With r2SCAN+rVV10 with HSE06 band edges, we obtain for fluorine on the oxygen site (FO) in monoclinic C2H5NaO6P2Zn (P21/c, No. 14) (4e (0.38, 0.54, 0.08), μ_i from equilibrium with the host's decomposition phases) a defect formation energy at mid-gap of 0.55 eV.

Calculations on hydrogen in an interstitial position (H_i) in skutterudite iridium triarsenide (growth conditions most conducive to defect formation) with r2SCAN with HSE06 band edges yield a defect formation energy at mid-gap of 1.75 eV.

With r2SCAN+rVV10 with HSE06 band edges, we obtain for fluorine on the selenium site (FSe) in monoclinic Mg2TeSe (Cm, No. 8) (2a site (0.93, 0, 0.29), most favorable growth conditions for the defect) a defect formation energy at mid-gap of 1.17 eV.

Calculations on Cl vacancy in C14H14Cl2N4Zn (P21) (site 2a at 0.08 0.18 0.37, in equilibrium with the phases into which the crystal would decompose) with r2SCAN+rVV10 with HSE06 band edges yield a defect formation energy at mid-gap of 0.97 eV.

With r2SCAN+rVV10 with HSE06 band edges, we obtain for strontium on the silver site (SrAg) in monoclinic AgZnInSe3 (Cm, No. 8) (growth conditions most conducive to defect formation) a defect formation energy at mid-gap of 1.46 eV.

Calculations on a sodium vacancy (VNa) in orthorhombic Na2Mg2NiH6 (Pnma, No. 62) (4c position, (x, y, z) = (0.33, 0.25, 0.56), μ_i fixed by equilibrium with the crystal's decomposition products) with r2SCAN with HSE06 band edges yield a defect formation energy at mid-gap of 0.53 eV.

With r2SCAN+rVV10 with HSE06 band edges, we obtain for Se vacancy in Mg3HgSe4 (P-43m) (in the growth that favours it most) (remark: further charges may be stable) a defect formation energy at mid-gap of 2.34 eV.

With r2SCAN with HSE06 band edges, we obtain for Sb on Sn's site in Cu2ZnSnS4 (I-4) (in the growth that favours it most) a defect formation energy at mid-gap of 0.96 eV.